{"compound": "Sr2Si2O5(OH)2·H2O", "space_group": "Fdd2", "method": "r²SCAN", "vibrational free energy at 50 K [meV per atom]": 136, "vibrational free energy at 100 K [meV per atom]": 134, "vibrational free energy at 200 K [meV per atom]": 127, "vibrational free energy at 298 K [meV per atom]": 114, "vibrational free energy at 600 K [meV per atom]": 47, "vibrational free energy at 1000 K [meV per atom]": -89}
{"compound": "D019 Fe3Ge", "method": "r²SCAN", "vibrational free energy at 50 K [meV per atom]": 34, "vibrational free energy at 100 K [meV per atom]": 32, "vibrational free energy at 200 K [meV per atom]": 16, "vibrational free energy at 298 K [meV per atom]": -11, "vibrational free energy at 600 K [meV per atom]": -134, "vibrational free energy at 1000 K [meV per atom]": -357}
{"compound": "Sr2CrO4Cl", "space_group": "Pbcm", "method": "r2SCAN+U", "vibrational free energy at 50 K [meV per atom]": 57, "vibrational free energy at 100 K [meV per atom]": 55, "vibrational free energy at 200 K [meV per atom]": 41, "vibrational free energy at 298 K [meV per atom]": 19, "vibrational free energy at 600 K [meV per atom]": -86, "vibrational free energy at 1000 K [meV per atom]": -281}
{"compound": "ZrSe2", "space_group": "R-3m", "method": "r2SCAN+rVV10", "vibrational free energy at 50 K [meV per atom]": 27, "vibrational free energy at 100 K [meV per atom]": 22, "vibrational free energy at 200 K [meV per atom]": 0.0, "vibrational free energy at 298 K [meV per atom]": -33, "vibrational free energy at 600 K [meV per atom]": -177, "vibrational free energy at 1000 K [meV per atom]": -428}
{"compound": "Ca3Ag2Al7", "space_group": "R-3m", "method": "r²SCAN", "vibrational free energy at 50 K [meV per atom]": 35, "vibrational free energy at 100 K [meV per atom]": 32, "vibrational free energy at 200 K [meV per atom]": 16, "vibrational free energy at 298 K [meV per atom]": -11, "vibrational free energy at 600 K [meV per atom]": -135, "vibrational free energy at 1000 K [meV per atom]": -358}
{"compound": "La5Ru3Al2", "space_group": "I213", "method": "r²SCAN", "vibrational free energy at 50 K [meV per atom]": 21, "vibrational free energy at 100 K [meV per atom]": 15, "vibrational free energy at 200 K [meV per atom]": -13, "vibrational free energy at 298 K [meV per atom]": -51, "vibrational free energy at 600 K [meV per atom]": -214, "vibrational free energy at 1000 K [meV per atom]": -490}
{"compound": "defect chalcopyrite ZnAl2Te4", "method": "r2SCAN+rVV10", "vibrational free energy at 50 K [meV per atom]": 29, "vibrational free energy at 100 K [meV per atom]": 23, "vibrational free energy at 200 K [meV per atom]": 0.0, "vibrational free energy at 298 K [meV per atom]": -35, "vibrational free energy at 600 K [meV per atom]": -182, "vibrational free energy at 1000 K [meV per atom]": -437}
{"compound": "CrVO3", "space_group": "R-3", "method": "r2SCAN+U", "vibrational free energy at 50 K [meV per atom]": 75, "vibrational free energy at 100 K [meV per atom]": 75, "vibrational free energy at 200 K [meV per atom]": 70, "vibrational free energy at 298 K [meV per atom]": 58, "vibrational free energy at 600 K [meV per atom]": -11, "vibrational free energy at 1000 K [meV per atom]": -157}
{"compound": "CsMgCl3", "space_group": "P63/mmc", "method": "r2SCAN+rVV10", "vibrational free energy at 50 K [meV per atom]": 28, "vibrational free energy at 100 K [meV per atom]": 23, "vibrational free energy at 200 K [meV per atom]": 0.0, "vibrational free energy at 298 K [meV per atom]": -34, "vibrational free energy at 600 K [meV per atom]": -181, "vibrational free energy at 1000 K [meV per atom]": -435}